## PdMgSrSi₂ [I4̄m2, no. 119]
r2SCAN meta-GGA results
E_f: -0.58 eV atom⁻¹

## AgCuBaGeS₃Se [P1, no. 1]
HSE06 hybrid DFT results
E_f: -0.91 eV atom⁻¹

## In₇As₂P₅ [R3m, no. 160]
N12 results
remark: doubtful: it includes the strain energy of another functional's geometry
E_f: -0.17 eV atom⁻¹

## MoTiSi₄ [C2/m, no. 12]
r2SCAN-L results
remark: doubtful: it includes the strain energy of another functional's geometry
E_f: -0.23 eV atom⁻¹

## VK₂Br₆ [C2/m, no. 12]
r2SCAN+U+rVV10 results
E_f: -1.36 eV atom⁻¹

## Zr₃HfO [R3̄, no. 148]
r2SCAN meta-GGA results
E_f: -1.22 eV atom⁻¹

## RhRuMoW [P4/mmm, no. 123], 4 + 4 superlattice
TM results
remark: doubtful: it includes the strain energy of another functional's geometry
E_f: -0.05 eV atom⁻¹

## AuCa₂Na₃O₆ [C2/m, no. 12]
r2SCAN meta-GGA results
E_f: -1.81 eV atom⁻¹

## CoNi3Cu2 [Pmn21]
r2SCAN meta-GGA results
E_f: 0.07 eV atom⁻¹

## rhenium tetraboride [P6₃/mmc, no. 194]
DFT-LDA results
E_f: -0.22 eV atom⁻¹

## CsCl-type cesium iodide [Pm3̄m, no. 221]
HSE06, corrected for spin-orbit coupling results
E_f: -1.66 eV atom⁻¹
experiment: formation enthalpy = -336.7 kJ/mol (B2, 298 K)

## HgNa₂K₂Sb₂ [P4₂/mbc, no. 135]
r2SCAN meta-GGA results
E_f: -0.36 eV atom⁻¹

## GaMnV₂ [Immm, no. 71]
r2SCAN meta-GGA results
E_f: -0.25 eV atom⁻¹

## Ag5SbS4 [Cmc21]
r2SCAN0 results
E_f: -0.26 eV atom⁻¹

## Au₄Ti [I4/mmm, no. 139]
HSE06 hybrid DFT results
remark: doubtful: it relaxed to a cell whose proportions differ from the given one's by over 8%
E_f: -0.07 eV atom⁻¹

## Nb₃SmO₉ [Pna2₁, no. 33]
r2SCAN meta-GGA results
E_f: -3.13 eV atom⁻¹

## CaIn2As2 [R-3m]
WC results
E_f: -0.63 eV atom⁻¹

## ThAgLiTl₂O₄ [Cm, no. 8]
DFT-LDA results
remark: doubtful: it includes the strain energy of another functional's geometry
E_f: -1.91 eV atom⁻¹

## PdK₂H₂F₈ [P2₁/c, no. 14]
r2SCAN meta-GGA results
E_f: -2.13 eV atom⁻¹

## Y₅Te₄S [I4/mmm, no. 139]
r2SCAN+rVV10 results
E_f: -1.67 eV atom⁻¹

## AlMnW [I4mm, no. 107]
r2SCAN meta-GGA results
E_f: -0.01 eV atom⁻¹

## Ni₂MgH₃ [Cmce, no. 64]
r2SCAN meta-GGA results
E_f: -0.20 eV atom⁻¹

## Cu₇O₃ [C2/c, no. 15]
r2SCAN meta-GGA results
E_f: -0.42 eV atom⁻¹

## Zn₂Ag₄Y [I4/mmm, no. 139]
r2SCAN meta-GGA results
E_f: -0.18 eV atom⁻¹

## TiTaWSb [Pmmm]
r2SCAN meta-GGA results
E_f: -0.13 eV atom⁻¹

## ZnCdRb₂H₂Te₂ [Pmc2₁, no. 26]
r2SCAN+rVV10 results
E_f: -0.62 eV atom⁻¹

## GaZnSr₂N [P2₁/m, no. 11]
r2SCAN meta-GGA results
E_f: -0.52 eV atom⁻¹

## Sc0.631In0.369N [Fm-3m], random alloy
r2SCAN meta-GGA results
E_f: -1.32 eV atom⁻¹

## SnZnS2 [C2]
r2SCAN meta-GGA results
E_f: -0.61 eV atom⁻¹

## Hf3MoN4 [Pmm2]
PET-OMAD-S (machine-learned potential) results
E_f: -1.53 eV atom⁻¹

## Ag₂InSb [P4/mmm, no. 123]
rSCAN results
remark: doubtful: it includes the strain energy of another functional's geometry
E_f: 0.17 eV atom⁻¹

## AgTlSe₂ [P3̄1m, no. 162]
HSEsol results
E_f: 0.13 eV atom⁻¹